| formula | space group | case | functional | remark | result | experiment |
|---|---|---|---|---|---|---|
| Rh-Cu-Al compound Rh2CuAl3 | P4/mmm, no. 123 | - | DFT-r2SCAN | - | E_hull 32 meV/atom; cohesive energy per atom 5.12 eV/atom; N(E_F) 0.22 per eV per atom; bare Sommerfeld coefficient 3.06 mJ/(mol K²); calculated density 7.39 g cm⁻³ | - |
| cobalt platinum selenide CoPtSe4 | P2/m, no. 10 | [010] axis strained uniaxially by +1.5% | PBEsol+DMFT | - | coefficient of the T-linear term in the electronic heat capacity 4.356 mJ/(mol K²) | - |
| scandium iron aluminum silicide Sc2FeAl4Si2 | I4/mmm, no. 139 | - | DFT-r2SCAN | - | E_hull 31 meV/atom; cohesive energy per atom 4.53 eV/atom; N(E_F) 0.39 per eV per atom; bare Sommerfeld coefficient 8.28 mJ/(mol K²); calculated density 3.44 g cm⁻³ | - |
| sodium thallium iridium oxide Na3Tl3IrO8 | R-3m, no. 166 | - | DFT-r2SCAN | - | E_hull 8 meV/atom; cohesive energy per atom 3.78 eV/atom; N(E_F) 0.25 per eV per atom; bare Sommerfeld coefficient 9.0 mJ/(mol K²); calculated density 7.89 g cm⁻³; ΔH_f (incl. SOC) -1.149 eV/atom | - |
| ThCr2Si2-type LaNi2As2 | - | (001)-plane biaxial strain: +1.5%, cell clamped out of plane | PBEsol+DMFT | - | coefficient of the T-linear term in the electronic heat capacity 6.365 mJ/(mol K²) | - |
| Yb-Ag-Al compound Yb3Ag2Al7 | R-3m, no. 166 | - | DFT-r2SCAN | - | E_hull 0.0 meV/atom; cohesive energy per atom 3.50 eV/atom; N(E_F) 0.63 per eV per atom; bare Sommerfeld coefficient 17.9 mJ/(mol K²); calculated density 6.60 g cm⁻³; ΔH_f (incl. SOC) -0.431 eV/atom | - |
| bismuth telluride Bi3Te4 | R-3m, no. 166 | - | r²SCAN+rVV10 | - | E_hull 68 meV/atom; cohesive energy per atom 2.71 eV/atom; N(E_F) 0.47 per eV per atom; bare Sommerfeld coefficient 7.77 mJ/(mol K²); calculated density 7.83 g cm⁻³; ΔH_f (incl. SOC) -0.165 eV/atom | - |
| Mg2NiAs2 | P63/mmc | - | DFT-r2SCAN | - | E_hull 135 meV/atom; cohesive energy per atom 3.26 eV/atom; N(E_F) 0.59 per eV per atom; bare Sommerfeld coefficient 6.95 mJ/(mol K²); calculated density 5.00 g cm⁻³ | - |
| Pr2Mn2O3Se2 | I4/mmm | - | DFT-r2SCAN | - | heat capacity at constant volume (50 K) 63.0 J/(mol K); heat capacity at constant volume (100 K) 123.3 J/(mol K); heat capacity at constant volume (200 K) 177.3 J/(mol K); heat capacity at constant volume (298 K) 198.9 J/(mol K); heat capacity at constant volume (600 K) 217.8 J/(mol K); heat capacity at constant volume (1000 K) 221.4 J/(mol K) | - |
| AuSn with Sb on 4 of 10 Sn sites | - | - | DFT-r2SCAN | - | relative formation volume 0.14 %; formation energy (E_form) -0.1156 eV/atom; formation energy relative to competing phases 0.0181 eV/atom | - |
| yttrium manganese scandium sulfide Y2MnScS6 | P21/c, no. 14 | - | DFT-r2SCAN | - | lattice vibrational entropy at 50 K 23 J/(mol K); lattice vibrational entropy at 100 K 84 J/(mol K); lattice vibrational entropy at 200 K 203 J/(mol K); lattice vibrational entropy at 298 K 290 J/(mol K); lattice vibrational entropy at 600 K 456 J/(mol K); lattice vibrational entropy at 1000 K 581 J/(mol K) | - |
| holmium palladium germanide HoPdGe | Imm2, no. 44 | - | DFT-r2SCAN | - | E_hull 0.0 meV/atom; N(E_F) 0.36 per eV per atom; bare Sommerfeld coefficient 2.52 mJ/(mol K²); calculated density 9.97 g cm⁻³ | - |
| hafnium zirconium germanide HfZrGe2 | Pmc21, no. 26 | - | DFT-r2SCAN | - | E_hull 15 meV/atom; cohesive energy per atom 5.73 eV/atom; N(E_F) 0.17 per eV per atom; bare Sommerfeld coefficient 1.56 mJ/(mol K²); calculated density 9.33 g cm⁻³; ΔH_f (incl. SOC) -0.783 eV/atom | - |
| Ho-Pt-In compound HoPt2In | P63/mmc, no. 194 | - | DFT-r2SCAN | 4f levels left out | E_hull 0.0 meV/atom; N(E_F) 0.54 per eV per atom; bare Sommerfeld coefficient 5.12 mJ/(mol K²); calculated density 13.95 g cm⁻³; ΔH_f (incl. SOC) -1.074 eV/atom | - |
| Cu3Al co-doped with Au (9 of 18 Cu sites) and Pb (3 of 6 Al sites) | - | - | DFT-r2SCAN | it fails the test of stability | relative formation volume -1.95 %; formation energy (E_form) -0.0570 eV/atom; formation energy relative to competing phases 0.092 eV/atom | - |
| La5Pb3I | P63/mcm | - | DFT-r2SCAN | - | E_hull 0.0 meV/atom; cohesive energy per atom 4.22 eV/atom; N(E_F) 0.43 per eV per atom; bare Sommerfeld coefficient 9.27 mJ/(mol K²); calculated density 7.89 g cm⁻³; ΔH_f (incl. SOC) -0.974 eV/atom | - |
| Zr-Ir-Ni-Zn compound Zr3IrNi2Zn3 | P-62m, no. 189 | - | PBEsol+DMFT | - | coefficient of the T-linear term in the electronic heat capacity 15.489 mJ/(mol K²) | - |
| Pd2In with gold occupying 6 out of 16 palladium sites | - | - | DFT-r2SCAN | - | relative formation volume -10.7 %; formation energy (E_form) -0.455 eV/atom; formation energy relative to competing phases -0.016 eV/atom | - |
| Ba-Mg-Zn compound Ba5MgZn4 | P4/mmm, no. 123 | - | DFT-r2SCAN | - | E_hull 34 meV/atom; cohesive energy per atom 1.91 eV/atom; N(E_F) 0.73 per eV per atom; bare Sommerfeld coefficient 17.3 mJ/(mol K²); calculated density 4.56 g cm⁻³ | - |
| zirconium nickel palladium arsenide Zr3Ni3PdAs4 | Pm, no. 6 | - | DFT-r2SCAN | - | E_hull 41 meV/atom; cohesive energy per atom 5.11 eV/atom; N(E_F) 0.16 per eV per atom; bare Sommerfeld coefficient 4.1 mJ/(mol K²); calculated density 7.71 g cm⁻³ | - |
| Ta-Nb-W compound Ta5NbW4 | P4/mmm, no. 123 | - | DFT-r2SCAN | - | E_hull 12 meV/atom; cohesive energy per atom 7.88 eV/atom; N(E_F) 0.88 per eV per atom; bare Sommerfeld coefficient 20.6 mJ/(mol K²); calculated density 16.89 g cm⁻³; ΔH_f (incl. SOC) -0.073 eV/atom | - |
| β-beryllium diiodide (BeI2) | - | - | r²SCAN+rVV10 | - | lattice vibrational entropy at 50 K 25.2 J/(mol K); lattice vibrational entropy at 100 K 52.8 J/(mol K); lattice vibrational entropy at 200 K 89.7 J/(mol K); lattice vibrational entropy at 298 K 115.2 J/(mol K); lattice vibrational entropy at 600 K 164.4 J/(mol K); lattice vibrational entropy at 1000 K 201.9 J/(mol K) | BeI2 (phase not stated): standard entropy 121 J/(mol K) (298 K) |
| Nd4Mg3Co2 | P2/m | - | DFT-r2SCAN | - | E_hull 35 meV/atom; N(E_F) 0.82 per eV per atom; bare Sommerfeld coefficient 17.28 mJ/(mol K²); calculated density 5.45 g cm⁻³; net magnetisation without the 4f contribution 0.00 μB per formula unit | - |
| CaMg2Au2Al2 | R-3m | - | DFT-r2SCAN | - | E_hull 27 meV/atom; cohesive energy per atom 3.34 eV/atom; N(E_F) 0.37 per eV per atom; bare Sommerfeld coefficient 6.09 mJ/(mol K²); calculated density 6.16 g cm⁻³; ΔH_f (incl. SOC) -0.579 eV/atom | - |
| strontium selenide SrSe2 | I4/mcm, no. 140 | - | r²SCAN+rVV10 | - | heat capacity at constant volume (50 K) 32.7 J/(mol K); heat capacity at constant volume (100 K) 56.7 J/(mol K); heat capacity at constant volume (200 K) 69.3 J/(mol K); heat capacity at constant volume (298 K) 72.3 J/(mol K); heat capacity at constant volume (600 K) 74.1 J/(mol K); heat capacity at constant volume (1000 K) 74.7 J/(mol K) | - |
| iron nickel phosphide Fe6NiP4 | P-6m2, no. 187 | - | DFT-r2SCAN | - | E_hull 107 meV/atom; cohesive energy per atom 4.47 eV/atom; N(E_F) 0.51 per eV per atom; bare Sommerfeld coefficient 13.2 mJ/(mol K²); calculated density 6.86 g cm⁻³ | - |
| PdPb2 co-doped with Pt (1 of 8 Pd sites) and Zn (2 of 16 Pb sites) | - | - | DFT-r2SCAN | it fails the test of stability | relative formation volume -6.70 %; formation energy (E_form) -0.208 eV/atom; formation energy relative to competing phases 0.066 eV/atom | - |
| copper chromium oxide Cu3Cr4O12 | Im-3, no. 204 | - | r²SCAN+U | - | E_hull 46 meV/atom; N(E_F) 0.22 per eV per atom; bare Sommerfeld coefficient 9.9 mJ/(mol K²); calculated density 5.37 g cm⁻³ | - |
| Zr-Co-Sn compound Zr2Co2Sn | Cmmm, no. 65 | - | PBEsol+DMFT | - | coefficient of the T-linear term in the electronic heat capacity 12.160 mJ/(mol K²) | - |
| iron silicide Fe8Si | I4/mmm, no. 139 | - | PBEsol+DMFT | - | coefficient of the T-linear term in the electronic heat capacity 61.056 mJ/(mol K²) | - |
| promethium palladium phosphide Pm3Pd20P6 | Fm-3m, no. 225 | - | r²SCAN, harmonic | - | ratio of upper to lower edge energy of the lowest-energy phonon gap with the r2SCAN meta-GGA (taken as 1 if gapless) 1.32; zero-point energy (r2SCAN) 27.9 meV/atom; lattice vibrational entropy (r2SCAN, T = 298 K) 1096 J/(mol K) | - |
| nickel gallium phosphide NiGaP | F-43m, no. 216 | - | DFT-PBEsol | - | lowest zone-center optical phonon frequency (negative if imaginary) 218.5 cm⁻¹; coefficient of linear expansion at 300 K averaged over the three principal axes 12.66 ×10⁻⁶ K⁻¹; average Grüneisen parameter at 300 K 1.897; C_p(300 K) 70.92 J/(mol K); 298.15 K entropy 90.18 J/(mol K) | - |